Computed values

With r2SCAN meta-GGA, we obtain for Sc2PAs (space group R-3m) a min. optical phonon freq. at Γ (imag. as negative) of 189.6 cm⁻¹, a mean linear thermal expansivity at room temperature of 9.612 ppm/K, a linear thermal expansion coefficient perpendicular to the c axis at room temperature of 9.723 ppm/K, a c-axis coefficient of thermal expansion (CTE) at room temperature of 9.391 ppm/K, a Gruneisen gamma at room temperature of 1.456 and a constant-pressure heat capacity (Cp) at room temperature of 92.12 J/(mol K).
With r2SCAN meta-GGA, we obtain for tetragonal Au5SnSi (space group P4/mmm) an energy above the convex hull of 71 meV/atom, an E_coh per atom of 3.56 eV per atom, a total DOS at the Fermi energy of 0.33 per eV per atom, a γ_band of 5.39 mJ/(mol K²), a density of 14.49 g/cc and a formation energy with SOC of 0.019 eV per atom.
Calculations on tetragonal SrSn3 (space group P4mm) with r2SCAN meta-GGA yield an energy above the convex hull of 53 meV/atom, an E_coh per atom of 3.29 eV per atom, a total DOS at the Fermi energy of 0.25 per eV per atom, a γ_band of 2.36 mJ/(mol K²), a density of 6.13 g/cc and a formation energy with SOC of -0.400 eV per atom.
With r2SCAN meta-GGA, we obtain for SrAu5Al2 (space group Immm) an energy above the convex hull of 44 meV/atom, an E_coh per atom of 3.77 eV per atom, a total DOS at the Fermi energy of 0.33 per eV per atom, a γ_band of 6.24 mJ/(mol K²), a density of 11.51 g/cc and a formation energy with SOC of -0.522 eV per atom.
With r2SCAN meta-GGA, we obtain for orthorhombic La2RhAgZn4 (space group Amm2) an energy above the convex hull of 46 meV/atom, an E_coh per atom of 3.20 eV per atom, a total DOS at the Fermi energy of 0.50 per eV per atom, a γ_band of 9.44 mJ/(mol K²) and a density of 7.76 g/cc.
Calculations on hexagonal CoNi3Rh3 (space group P6_3/m) with r2SCAN meta-GGA yield an energy above the convex hull of 28 meV/atom, an E_coh per atom of 4.98 eV per atom, a total DOS at the Fermi energy of 0.92 per eV per atom, a γ_band of 15.19 mJ/(mol K²) and a density of 10.53 g/cc.
With a learned potential, harmonic, at constant volume, without any electrons' part, on a structure that the potential relaxed and DFT didn't, we obtain for HfTaN2 (space group P63/mmc) a constant-volume heat capacity CV at 298 K (MLIP, harmonic approximation) of 77.2 J/(mol K).
Calculations on tetragonal NbZnAl2 (space group P4/mmm) with r2SCAN meta-GGA yield an energy above the convex hull of 69 meV/atom, an E_coh per atom of 4.11 eV per atom, a total DOS at the Fermi energy of 0.37 per eV per atom, a γ_band of 3.44 mJ/(mol K²) and a density of 5.76 g/cc.
With r2SCAN meta-GGA, we obtain for orthorhombic CuScTiS4 (space group Imma) an energy above the convex hull of 0.0 meV/atom, an E_coh per atom of 5.01 eV per atom, a total DOS at the Fermi energy of 0.03 per eV per atom, a γ_band of 0.49 mJ/(mol K²) and a density of 3.58 g/cc.
Calculations on LaRhP (space group I41md) with r2SCAN, quasi-harmonic to first order, at constant pressure, with the electrons' part, if any yield a r2SCAN isobaric heat capacity at room temperature of 72.6 J/(mol K).
Calculations on Nb3Br8 (space group P-3m1) with PBEsol+DMFT yield a Sommerfeld coefficient of 35.56 mJ/(mol K²).
With DFT (PBEsol), we obtain for cubic NbIrSi (space group F-43m) a min. optical phonon freq. at Γ (imag. as negative) of 236.5 cm⁻¹, a mean linear thermal expansivity at room temperature of 5.021 ppm/K, a Gruneisen gamma at room temperature of 1.525, a constant-pressure heat capacity (Cp) at room temperature of 67.65 J/(mol K), a S(298.15 K) of 78.99 J/(mol K) and a double refraction (ne − no) of 0.000.